r2SCAN+rVV10 gives Cs3TlI4 [R-3m] a compression modulus of 13 GPa.
HSE06 gives AlAuOSe [Cmme] an atomic volume of 15.8 Å3/atom.
r²SCAN gives MgAg2Au [I-4m2] an imaginary part of the dielectric constant due to interband transitions at 0.5 eV of 35, an imaginary part of the dielectric constant due to interband transitions at 0.75 eV of 26, an imaginary part of the dielectric constant due to interband transitions at 1 eV of 22, an imaginary part of the dielectric constant due to interband transitions at 1.25 eV of 10, an imaginary part of the dielectric constant due to interband transitions at 1.5 eV of 5.1 and an imaginary part of the dielectric constant due to interband transitions at 2 eV of 2.2.
r²SCAN gives BaNi2Sb2 [I4/mmm] a number of 5p electrons per barium atom in filled states of 6.0, a centroid of the occupied Ba 5p PDOS (EF = 0) of -13.62 eV, a number of 3d electrons per nickel atom in filled states of 9.0, a centroid of the occupied Ni 3d PDOS (EF = 0) of -1.74 eV, a number of 5s electrons per antimony atom in filled states of 1.7 and a centroid of the occupied Sb 5s PDOS (EF = 0) of -9.86 eV.